Simulation summary

DFT-PBEsol gives Sc3MoRu4 (P4/mmm) a cell volume V (8 atoms) of 123.9 Å³.

DFT-r2SCAN gives LaZnGa2 (R-3m) a unit-cell volume (hexagonal axes) of 259.8 Å³ and a number of atoms in the cell of 12.

r2SCAN+D4 predicts that NaLiHSiB3O8 (P21/c) has a unit cell volume (Z = 4) of 583.8 Å³.

r2SCAN+SOC predicts that AuCuF6 (R-3) has a unit-cell volume (hexagonal axes, Z = 3) of 337.2 Å³.

DFT-HSE06 gives AgAlSe2 (P3m1) a conventional cell volume of 85.74 Å³ and a number of formula units Z of 1.

DFT-PBE gives Cs3Sb2Br9 (P-3m1) a unit-cell volume (14 atoms) of 572.7 Å³.

SevenNet-l3i5 (machine-learned potential) predicts that ZrScFe7 (Cm) has a volume of the unit cell (Z = 2) of 245.5 Å³.

DFT-PBEsol gives NbRuIrCo (Pmmm) a conventional cell volume (4 atoms) of 54.16 Å³ and a volume per atom of 13.54 Å³.

LAK gives MgZnAsCl (P3m1) (remark: doubtful: the cell's symmetry or starting geometry may have kept it from a lower structure) a unit cell volume of 107.4 Å³ and a number of atoms in the cell of 4.

DFT-r2SCAN gives V2CrIr5 (Pbam) a unit cell volume of 220.3 Å³, a number of atoms in the cell of 16 and a volume per atom of 13.77 Å³.

DFT-r2SCAN predicts that IrTl2BiO8 (Cmmm) has a unit cell volume (24 atoms) of 328.3 Å³.

r2SCAN+rVV10 predicts that BaBi3 (Cmcm) has a unit cell volume of 575.4 Å³ and a number of atoms in the cell of 16.

DFT-PBEsol gives Pb3Hg2S4Se (I-4m2) a unit cell volume (20 atoms) of 630.9 Å³ and a volume per atom of 31.54 Å³.

r2SCAN+rVV10 gives (AsF3)(BF3) (P-1) a conventional cell volume (16 atoms) of 228.8 Å³ and a volume per atom of 14.30 Å³.

DFT-HSE06 gives LaAgBiF (P4/nmm) a unit cell volume (Z = 2) of 178.8 Å³.

SG4 predicts that CrCu2 (I4/mmm) (remark: not the ground state; doubtful) has a unit cell volume of 67.82 Å³ and a number of atoms in the cell of 6.

SevenNet-0 (machine-learned potential) gives MnPt2Cu6 (C2/m) (remark: not the ground state) a unit-cell volume of 233.4 Å³ and a number of atoms in the cell of 18.

DFT-r2SCAN gives DyAl3C3 (P63/mmc) a unit-cell volume (Z = 2) of 174.9 Å³ and a volume per atom of 12.49 Å³.

vdW-DF2 predicts that CdZn3GeO6 (R3m) has a volume of the conventional unit cell (hexagonal axes) of 434.7 Å³ and a number of formula units Z of 3.

r2SCAN+rVV10 predicts that KFeAlH6 (C2/m) has a volume of the unit cell of 211.1 Å³ and a number of formula units Z of 2.

DFT-PBE gives VCo3Si8 (Cmmm) a unit cell volume of 328.7 Å³ and a number of formula units Z of 2.

PBEsol+D3(BJ) predicts that smithsonite (ZnCO3) (R-3c) has a cell volume (hexagonal axes) of 277.8 Å³ and a number of atoms in the cell of 30.

DFT-r2SCAN gives Na3Tl2Br5 (C2/m) a conventional cell volume of 624.2 Å³, a number of formula units Z of 2 and a volume per atom of 31.21 Å³.

r2SCAN+U predicts that V4O9 (C2/m) has a unit cell volume (Z = 8) of 1403 Å³.